DFT results

When Ge2 O7 Sc2 (P-1) is calculated with r²SCAN, the cell volume V (Z = 4) is 525.4 Å³. When Cu3Ni (P4/mmm) is calculated with GGA-PBEsol, the unit-cell volume is 44.52 Å³ and the number of atoms in the cell is 4. When Au1 Bi1 Sn1 (F-43m) is calculated with TM, the unit cell volume (Z = 4) is 317.1 Å³ and the volume per atom is 26.43 Å³. When Mg3 S4 V1 (P-6m2) is calculated with r2SCAN+rVV10, the unit cell volume is 272.5 Å³ and the number of formula units Z is 2. When In1 Mo2 O8 Tl3 (C2) is calculated with r2SCAN+rVV10, the cell volume is 521.6 Å³ and the number of atoms in the cell is 28. We ran r2SCAN+U on K1 Ni1 O2 (Ima2) and found that its volume of the conventional unit cell is 242.6 Å³ and its number of formula units Z is 4. When In1 S2 Tl1 (R-3m) is calculated with rev-vdW-DF2, the volume of the unit cell (hexagonal axes, 12 atoms) is 290.5 Å³. We ran r2SCAN+rVV10 on Bi3 La1 O6 (Cmcm) and found that its volume of the unit cell is 664.8 Å³ and its number of atoms in the cell is 40. We ran MACE-MPA-0 (machine-learned potential) on Hf1 O4 Si1 (Cmmm) and found that its cell volume V is 122.3 Å³ and its number of formula units Z is 2. We ran PBE+D3(BJ) on Ge2 S3 Te1 (P3m1) and found that its conventional cell volume is 126.4 Å³ and its number of formula units Z is 1. We ran r²SCAN on Ag1 B1 O2 (I-42d) and found that its volume of the unit cell is 147.5 Å³ and its number of atoms in the cell is 16. When Al3 Ir1 Pd2 Y3 (P-62m) is calculated with GGA-PBEsol, the cell volume (Z = 1) is 172.9 Å³ and the volume per atom is 19.21 Å³. We ran PET-OMat-S (machine-learned potential) on Al1 Au1 C2 Mn6 (P4/mmm) and found that its volume of the conventional unit cell is 115.9 Å³ and its number of atoms in the cell is 10. When Al1 As2 Ga1 (R3m) is calculated with GGA-PBEsol, the volume of the conventional unit cell (hexagonal axes) is 546.1 Å³ and the number of formula units Z is 6. When Al1 Ga1 N1 P1 (P3m1) is calculated with PET-OMAD-S (machine-learned potential), the volume of the conventional unit cell (8 atoms) is 121.6 Å³ and the volume per atom is 15.20 Å³. We ran r²SCAN on Fe3 Ni1 (P4/mbm) and found that its unit cell volume is 93.04 Å³ and its number of atoms in the cell is 8. When ZnCdAlGa3O8 (P-1) is calculated with r²SCAN, the volume of the conventional unit cell is 148.4 Å³, the number of formula units Z is 1 and the volume per atom is 10.60 Å³. We ran GGA-PBEsol on Cr1 Fe4 Pd1 (F-43m) (remark: doubtful) and found that its volume of the conventional unit cell is 282.3 Å³, its number of atoms in the cell is 24 and its volume per atom is 11.76 Å³. We ran GFN1-xTB (tight binding) on Ge9 Pb1 (Imm2) and found that its cell volume V (Z = 2) is 514.6 Å³. We ran SevenNet-l3i5 (machine-learned potential) on Hf2 O8 Ta1 W1 (Cmmm) and found that its volume of the conventional unit cell is 304.4 Å³ and its number of formula units Z is 2. We ran EAM (force field) on TiCo2NiAl2 (Amm2) and found that its cell volume (Z = 2) is 164.1 Å³ and its volume per atom is 13.68 Å³. We ran r²SCAN on Al1 Ga2 Sb1 Se3 (Cm) and found that its volume of the conventional unit cell (14 atoms) is 379.8 Å³ and its volume per atom is 27.13 Å³. When Mo2NbIr (P42/mmc) is calculated with r²SCAN, the unit cell volume is 126.9 Å³ and the number of atoms in the cell is 8. We ran r²SCAN on Ir3Ge2P2 (P21/c) and found that its volume of the unit cell (Z = 2) is 232.1 Å³ and its volume per atom is 16.58 Å³.